At the r²SCAN level, V3CN2 (space group Immm, No. 71) shows a volume of the conventional unit cell (Z = 2) of 104.8 Å³ and a volume per atom of 8.732 Å³.
According to PET-OMat-S (machine-learned potential), Hf2Pt2GaBi (space group Fdd2, No. 43) has a unit cell volume (48 atoms) of 1028 Å³.
At the r2SCAN+rVV10 level, CrPS (space group Pmn21, No. 31) shows a unit cell volume of 98.88 Å³ and a number of formula units Z of 2.
At the r2SCAN+rVV10 level, Ba4PNI2 (space group P2/m, No. 10) shows a unit cell volume (Z = 1) of 285.3 Å³.
According to GGA-PBEsol, HfNbCN (space group P3m1, No. 156) has a conventional cell volume (4 atoms) of 46.12 Å³.
At the GGA-PBEsol level, Ba4ZrTa3O12 (space group R-3m, No. 166) shows a unit cell volume (hexagonal axes) of 872.3 Å³, a number of atoms in the cell of 60 and a volume per atom of 14.54 Å³.
According to r²SCAN, Li2NiH4 (space group I4/mmm, No. 139) has a conventional cell volume of 103.6 Å³, a number of atoms in the cell of 14 and a volume per atom of 7.400 Å³.
According to r²SCAN, Ba2In5AlGa2 (space group P-4m2, No. 115) has a cell volume V (10 atoms) of 271.6 Å³.
According to SevenNet-l3i5+D3(BJ) (machine-learned potential), RbNaH2O2 (space group Pm) has a unit cell volume (6 atoms) of 94.91 Å³.
According to GGA-PBE, TaMo2B2 (space group P4/mbm, No. 127) has a conventional cell volume (Z = 4) of 237.0 Å³.
At the r²SCAN level, La2Pd2O3N (space group Fmmm, No. 69) shows a unit-cell volume (32 atoms) of 458.9 Å³.
At the r²SCAN level, Ba2ZrHfO6 (space group P4/mmm) shows a unit cell volume of 146.5 Å³ and a number of formula units Z of 1.
At the r²SCAN level, B2 ZrRu (space group Pm-3m, No. 221) shows a unit cell volume (Z = 1) of 34.62 Å³.
At the rVV10 level, Ga2Se2Te (space group R-3m, No. 166) shows a volume of the unit cell (hexagonal axes, Z = 3) of 372.3 Å³.
According to rVV10, PtTa2S6 (space group C2/m, No. 12) has a unit cell volume (18 atoms) of 360.6 Å³.
According to PET-OMat-S (machine-learned potential), CdNi (space group R-3m, No. 166) has a unit-cell volume (hexagonal axes) of 283.5 Å³ and a number of formula units Z of 9.